- Zr5CuSb3 (P63/mcm): r2SCAN meta-GGA rms thermal displacement of Zr atoms parallel to c at 298 K 0.070 angstrom, rms thermal displacement of Zr atoms normal to the c axis at 298 K 0.070 angstrom, rms thermal displacement of Cu atoms parallel to c at 298 K 0.103 angstrom, rms thermal displacement of Cu atoms normal to the c axis at 298 K 0.082 angstrom, rms thermal displacement of Sb atoms parallel to c at 298 K 0.075 angstrom, rms thermal displacement of Sb atoms normal to the c axis at 298 K 0.067 angstrom
- ordered Hf0.5Zr0.5O2 (I4_1md, No. 109): r2SCAN meta-GGA rms thermal displacement of Hf atoms parallel to c at 298 K 0.052 angstrom, rms thermal displacement of Hf atoms normal to the c axis at 298 K 0.063 angstrom, rms thermal displacement of Zr atoms parallel to c at 298 K 0.054 angstrom, rms thermal displacement of Zr atoms normal to the c axis at 298 K 0.067 angstrom, rms thermal displacement of O atoms parallel to c at 298 K 0.067 angstrom, rms thermal displacement of O atoms normal to the c axis at 298 K 0.079 angstrom
- CoGeO6Ru (P-31c, No. 163): r2SCAN+U rms thermal displacement of Co atoms parallel to c at 298 K 0.075 angstrom, rms thermal displacement of Co atoms normal to the c axis at 298 K 0.066 angstrom, rms thermal displacement of Ge atoms parallel to c at 298 K 0.072 angstrom, rms thermal displacement of Ge atoms normal to the c axis at 298 K 0.059 angstrom, rms thermal displacement of Ru atoms parallel to c at 298 K 0.065 angstrom, rms thermal displacement of Ru atoms normal to the c axis at 298 K 0.053 angstrom
- AgCsNpS3 (Cmcm, No. 63): r2SCAN+rVV10 rms displacement u_rms of Np along [100] at T = 298 K 0.074 angstrom, b-axis RMS displacement of Np at 298 K 0.102 angstrom, rms thermal displacement of Np atoms parallel to c at 298 K 0.073 angstrom, rms displacement u_rms of S along [100] at T = 298 K 0.099 angstrom, b-axis RMS displacement of S at 298 K 0.109 angstrom, rms thermal displacement of S atoms parallel to c at 298 K 0.095 angstrom
- GdS2Tl (R-3m, No. 166): r2SCAN+rVV10 rms thermal displacement of Tl atoms parallel to c at 298 K 0.161 angstrom, rms thermal displacement of Tl atoms normal to the c axis at 298 K 0.148 angstrom, rms thermal displacement of Gd atoms parallel to c at 298 K 0.110 angstrom, rms thermal displacement of Gd atoms normal to the c axis at 298 K 0.080 angstrom, rms thermal displacement of S atoms parallel to c at 298 K 0.104 angstrom, rms thermal displacement of S atoms normal to the c axis at 298 K 0.095 angstrom
- F8In2Mg (C2/m, No. 12): r2SCAN meta-GGA rms displacement u_rms of F along [100] at T = 298 K 0.102 angstrom, b-axis RMS displacement of F at 298 K 0.119 angstrom, rms thermal displacement of F atoms parallel to c at 298 K 0.113 angstrom
- x-Ca2O4Si: r2SCAN meta-GGA rms displacement u_rms of O along [100] at T = 298 K 0.109 angstrom, b-axis RMS displacement of O at 298 K 0.103 angstrom, rms thermal displacement of O atoms parallel to c at 298 K 0.112 angstrom
- AlSi2Y2 (Immm, No. 71): r2SCAN meta-GGA rms displacement u_rms of Si along [100] at T = 298 K 0.074 angstrom, b-axis RMS displacement of Si at 298 K 0.074 angstrom, rms thermal displacement of Si atoms parallel to c at 298 K 0.077 angstrom